Calculated properties

With r²SCAN, we obtain for Rh2Ca3Ge7 (Cmmm) a volume of the unit cell (Z = 2) of 477.8 Å³ and a volume per atom of 19.91 Å³.
With PET-MAD-S 1.6 (machine-learned potential), we obtain for GeSiO4 (Cc) a unit cell volume of 353.0 Å³ and a number of formula units Z of 4.
Calculations on NbZn2Ga (P4/mmm) with r²SCAN yield a unit cell volume (Z = 1) of 59.88 Å³.
Calculations on H4SnP2F2 (C2/m) with LDA yield a conventional cell volume of 238.8 Å³, a number of atoms in the cell of 18 and a volume per atom of 13.27 Å³.
With r2SCAN+U, we obtain for PdNiBa2O5 (P-1) a cell volume of 555.5 Å³, a number of formula units Z of 4 and a volume per atom of 15.43 Å³.
With PBEsol, we obtain for In4Sn2TeS (I-4) a conventional cell volume (16 atoms) of 529.9 Å³.
Calculations on LaBiGa2O6 (R32) with MACE-MPA-0 (machine-learned potential) yield a unit cell volume (hexagonal axes) of 365.2 Å³ and a number of atoms in the cell of 30.
With BLYP, we obtain for α-elemental boron a volume of the conventional unit cell (hexagonal axes, 36 atoms) of 276.6 Å³.
Calculations on Cd5PbS4Se2 (P3m1) with r²SCAN yield a unit cell volume of 335.4 Å³ and a number of formula units Z of 1.
Calculations on FeV3Hf2 (R-3m) with MACE-MPA-0 (machine-learned potential) yield a unit-cell volume (hexagonal axes, 18 atoms) of 281.9 Å³ and a volume per atom of 15.66 Å³.
With HSE06, we obtain for Mo2Nb3 (Fmmm) a volume of the unit cell of 334.2 Å³ and a number of formula units Z of 4.
With PET-OMAD-S (machine-learned potential), we obtain for ordered BaHf0.5Zr0.5P2 (P4mm) a volume of the unit cell (8 atoms) of 220.6 Å³.